{"compound": "C2SiTa", "space_group": "P3m1", "method": "PET-OMAD-S (machine-learned potential)", "volume of the conventional unit cell [Å³]": 97.73, "number of atoms in the cell": 8, "volume per atom [Å³]": 12.22}
{"compound": "AgHg", "space_group": "Pmma", "method": "PBEsol", "unit-cell volume [Å³]": 74.76, "number of atoms in the cell": 4, "volume per atom [Å³]": 18.69}
{"compound": "Ge2TiZr", "space_group": "Pmma", "method": "LDA", "unit cell volume [Å³]": 134.7, "number of formula units Z": 2, "volume per atom [Å³]": 16.84}
{"compound": "Al3B3N4Sb2", "space_group": "P3m1", "method": "PBE+D3(BJ)", "remark": "doubtful: the cell may not be fully relaxed", "unit-cell volume (Z = 1) [Å³]": 227.1}
{"compound": "Ba4BrHN2", "space_group": "R-3m", "method": "PBEsol", "cell volume (hexagonal axes, Z = 3) [Å³]": 613.4, "volume per atom [Å³]": 25.56}
{"compound": "AgNiTe", "space_group": "F-43m", "method": "r2SCAN", "conventional cell volume (12 atoms) [Å³]": 227.3, "volume per atom [Å³]": 18.94}
{"compound": "CaCdO3TeV", "space_group": "P1", "method": "r2SCAN", "unit-cell volume [Å³]": 1443, "number of atoms in the cell": 70}
{"compound": "Al2OZr3", "space_group": "P4_132", "method": "r2SCAN+rVV10", "cell volume [Å³]": 397.4, "number of formula units Z": 4}
{"compound": "MnO3Tl", "space_group": "C2/c", "method": "r2SCAN+U", "cell volume V (Z = 4) [Å³]": 234.0}
{"compound": "Ba2O6SnTi", "space_group": "P4/mmm", "method": "MACE-MPA-0 (machine-learned potential)", "unit cell volume [Å³]": 138.4, "number of formula units Z": 1, "volume per atom [Å³]": 13.84}
{"compound": "Ti3P", "space_group": "P42/n", "method": "r2SCAN", "unit cell volume (Z = 8) [Å³]": 491.5}
{"compound": "CaCoPtSi2", "space_group": "I-4m2", "method": "SevenNet-0 (machine-learned potential)", "unit cell volume [Å³]": 162.3, "number of formula units Z": 2}
{"compound": "La2OsRhSi4", "space_group": "Amm2", "method": "SevenNet-0 (machine-learned potential)", "unit cell volume (Z = 2) [Å³]": 307.0, "volume per atom [Å³]": 19.19}
{"compound": "Cd5SSe2Te2", "space_group": "P1", "method": "HSE06", "cell volume [Å³]": 305.9, "number of formula units Z": 1}
{"compound": "zinc metagermanate ilmenite", "method": "r2SCAN", "volume of the unit cell (hexagonal axes, 30 atoms) [Å³]": 295.9, "volume per atom [Å³]": 9.862}
{"compound": "Hg2MgTe3", "space_group": "P-3m1", "method": "PBEsol", "cell volume V [Å³]": 161.3, "number of formula units Z": 1}